Simulation summary

| formula | symmetry | method | result |
|---|---|---|---|
| ZrNi₅ | C2/m | DFT-PBEsol | unit cell volume 142.9 Å³; number of atoms in the cell 12 |
| Heusler ZrAu₂In | - | SevenNet-l3i5 (machine-learned potential) | volume of the unit cell 319.6 Å³; number of atoms in the cell 16; volume per atom 19.97 Å³ |
| ZrVF₆ | Fm-3m | DFT (r2SCAN) | unit cell volume 539.2 Å³; number of atoms in the cell 32 |
| RbMn₂Cl₆ | I-4m2 | r²SCAN+U | volume of the conventional unit cell (18 atoms) 476.3 Å³; volume per atom 26.46 Å³ |
| ScInSnAl | P-1 | DFT (r2SCAN) | unit cell volume (Z = 1) 85.31 Å³ |
| AgAu4Al | P-6m2 | BLYP | cell volume 113.8 Å³; number of atoms in the cell 6 |
| LaAuSb₂ | P4/nmm | r²SCAN+rVV10 | cell volume V 208.5 Å³; number of atoms in the cell 8 |
| CdZn₄S₃Se₂ | R3m | vdW-DF2 | unit-cell volume (hexagonal axes) 734.0 Å³; number of atoms in the cell 30 |